Computed values

* hexagonal InGaO3 (P63/mmc, No. 194): vdW-DF3-opt2 cell volume V 117.3 Å³, number of formula units Z 2
* rhombohedral B2PSb (R3m, No. 160): DFT (LDA) cell volume V (hexagonal axes, 24 atoms) 344.5 Å³
* tetragonal KCoO2 (P41212, No. 92): r2SCAN+U cell volume V 252.0 Å³, number of atoms in the cell 16
* tetragonal CaCdSi (P4/nmm, No. 129): HISS+SOC cell volume V 139.8 Å³, number of formula units Z 2, volume per atom 23.31 Å³
* rhombohedral RuRh (R-3m, No. 166): PET-OMat-S (machine-learned potential) cell volume V (hexagonal axes, Z = 3) 83.44 Å³
* hexagonal Sr2Ag6Al3Ga (P-6m2, No. 187): DFT (r2SCAN) cell volume V 248.1 Å³, number of atoms in the cell 12
* orthorhombic CuTe5 (Cmcm, No. 63): rev-vdW-DF2 cell volume V (Z = 4) 683.0 Å³
* cubic AgNi4Sn (F-43m, No. 216): DFT (r2SCAN) cell volume V 314.5 Å³, number of atoms in the cell 24